Calculated properties

r2SCAN+rVV10 predicts that CaCd2BeTe4 (I-4) has a volume of the conventional unit cell (Z = 2) of 529.0 Å³ and a volume per atom of 33.06 Å³.

HSEsol predicts that orthorhombic YAgBr4 (#65) has a volume of the conventional unit cell of 374.3 Å³ and a number of atoms in the cell of 12.

DFT (r2SCAN) predicts that orthorhombic MgAuAl (#62) has a volume of the conventional unit cell of 215.8 Å³ and a number of atoms in the cell of 12.

rVV10 gives tetragonal KPd2P2 (#139) a volume of the conventional unit cell of 215.0 Å³, a number of atoms in the cell of 10 and a volume per atom of 21.50 Å³.

vdW-DF3-opt1 predicts that orthorhombic Cs3RbPd2H4 (#38) has a volume of the conventional unit cell (20 atoms) of 490.4 Å³.

DFT (r2SCAN) predicts that triclinic Ba2Ga2TaNbO10 (#2) has a volume of the conventional unit cell of 228.8 Å³ and a number of formula units Z of 1.

mBEEF predicts that hexagonal HfAgGe (#187) has a volume of the conventional unit cell of 52.21 Å³, a number of atoms in the cell of 3 and a volume per atom of 17.40 Å³.

MACE-MPA-0 (machine-learned potential) gives orthorhombic Na2MnCl4 (#55) a volume of the conventional unit cell of 327.7 Å³ and a number of formula units Z of 2.

DFT (r2SCAN) predicts that tetragonal Ba8Au5F (#82) has a volume of the conventional unit cell of 1178 Å³ and a number of formula units Z of 2.

hybrid DFT (HSE06) predicts that Na6SbP (I41/amd) has a volume of the conventional unit cell of 751.7 Å³ and a number of formula units Z of 4.

DFT (r2SCAN) predicts that tetragonal CsNb4O5F (#123) has a volume of the conventional unit cell (Z = 1) of 152.2 Å³.

DFT-PBEsol gives orthorhombic Ta3CN2 (#44) a volume of the conventional unit cell (Z = 4) of 275.6 Å³.